DFT results

K4NpS5 in I4/m | r²SCAN+rVV10 | maximum sphere-projected spin moment: 1.74 μB
S3SeZr2 in Pmn21 | r²SCAN+rVV10 | bulk modulus: 36 GPa
P63/mmc LiO(11-20) on Pm-3m K3AuO(110) | r²SCAN+rVV10 with HSE06 band edges | VBO (LiO relative to K3AuO): -1.10 eV | CBO (LiO relative to K3AuO): 1.86 eV
Ge3MgO4 in I4mm | rVV10 | highest Γ-point phonon frequency of the simulation cell: 590.7 cm^-1
NiCoAl4 in P3m1 | DFT (LDA) | magnetic moment: 0.09 μB per atom
Ga3Rh4Y in R-3m | DFT-r2SCAN | Y 4d projected DOS at the Fermi level (states/eV per Y atom): 0.21 | Rh 4d projected DOS at the Fermi level (states/eV per Rh atom): 0.25 | Ga 4s projected DOS at the Fermi level (states/eV per Ga atom): 0.014 | Ga 4p projected DOS at the Fermi level (states/eV per Ga atom): 0.17
Cu2Se2SiTe2Zn in Fmm2, -2% axial strain in the [001] direction | PET-OMAD-S (machine-learned potential) (remark: without LO-TO splitting) | highest Γ-point phonon frequency: 364 cm^-1
Ga2LiRh4Zn in P4/mmm | DFT-r2SCAN | cell parameter a: 4.204 angstrom | length of lattice vector c: 5.952 angstrom | volumetric mass density: 9.843 g/cm^3 | mean nearest-neighbour distance: 2.574 angstrom | mean interatomic distance between lithium and its 8 nearest neighbouring atoms: 2.573 angstrom